Simulation summary

Compound, Symmetry, Theory, Crystallographic density D_x [g/cc], Decomposition energy (negative if stable) [meV/atom], E_coh per atom [eV atom⁻¹]
orthorhombic CaAlO(BO3), Ccc2, r²SCAN, 2.61, 10, 6.46